Calculated properties

amorphous Ge30Sb10Se60 by r2SCAN+rVV10 (remark: a learned potential made the glass) => density 4.65 g/cm³
KLi8CuCo5Si5O20 (Pc, monoclinic) by r2SCAN+U => density 3.44 g/cm³, energy above competing phases 28 meV/atom
amorphous Si0.91B0.09O0.13N1.21 by r2SCAN+rVV10 (remark: a learned potential made the glass) => density 2.970 g/cm³, Young's modulus 237.713 GPa, mean coordination of the cations 3.938, mean bond length 1.716 Å, formation energy -1.198 eV/atom
Co81Nb14Al5 glass by DFT (r2SCAN) (remark: a learned potential made the glass) => density 8.556 g/cm³, mean coordination 12.42, mean bond length 2.578 Å, formation energy 0.065 eV/atom
ScCo12B6 (R-3m, rhombohedral) by DFT (r2SCAN) => density 7.45 g/cm³
TaV3Cu4 (Pmm2, orthorhombic) by DFT (r2SCAN) => density 9.271 g/cm³, mean distance to the nearest neighbour 2.556 Å, lattice constant a 3.390 Å, lattice constant b 5.594 Å, lattice constant c 5.554 Å, mean distance from the Cu site to its 14 nearest neighbours 2.751 Å
Zr6P2O (C2/m, monoclinic) by DFT (r2SCAN) => density 6.49 g/cm³, energy above competing phases 24 meV/atom, cohesive energy 6.30 eV/atom, states at Fermi level 0.53 per eV per atom
K2Si4O9 (potassium tetrasilicate) (P-1, triclinic) by DFT (r2SCAN) => density 2.35 g/cm³, energy above competing phases -4 meV/atom, cohesive energy 5.92 eV/atom; vs measured: K2Si4O9 (phase not stated): density = 2.335 g/cm³
Sc3ON (Fddd, orthorhombic) by DFT (r2SCAN) => density 3.97 g/cm³, energy above competing phases 40 meV/atom, cohesive energy 6.12 eV/atom, states at Fermi level 0.38 per eV per atom
ScMgTiB6 (P6mm, hexagonal) by DFT (r2SCAN) => density 3.58 g/cm³, energy above competing phases 14 meV/atom, cohesive energy 6.01 eV/atom, states at Fermi level 0.19 per eV per atom
MgTaN2 (R-3m) by DFT (r2SCAN) => density 9.36 g/cm³, energy above competing phases 95 meV/atom, cohesive energy 6.07 eV/atom, states at Fermi level 0.25 per eV per atom
UAs (uranium arsenide) (R-3m, rhombohedral) by DFT (r2SCAN) => density 10.1 g/cm³; vs measured: UAs (face-centred cubic, Fm-3m): density = 10.77 g/cm³